Fe2Pd2Ni5 (C2/m) / HSE06 / volume of the unit cell 226.3 Å³ / number of formula units Z 2
Y3Ga3Zn2N2 (#166) / HSE06 / volume of the unit cell (hexagonal axes, 60 atoms) 1165 Å³
Cd3SeTe2 (#164) / PBEsol / volume of the unit cell (Z = 1) 152.8 Å³
Mg4Au3In (#123) / PET-OMat-S (machine-learned potential) / volume of the unit cell (8 atoms) 152.6 Å³ / volume per atom 19.07 Å³
RbBiZr2O6 (#123) / MACE-MPA-0+D3(BJ) (machine-learned potential) / volume of the unit cell 145.2 Å³ / number of atoms in the cell 10
In2SnBr2I2 (C2/m) / PBEsol / volume of the unit cell (Z = 2) 501.5 Å³
NbSe5 (#63) / r2SCAN+D3(BJ) / volume of the unit cell 594.5 Å³ / number of atoms in the cell 24
Hf2ZrN2O3 (#38) / r2SCAN / volume of the unit cell 447.1 Å³ / number of atoms in the cell 32 / volume per atom 13.97 Å³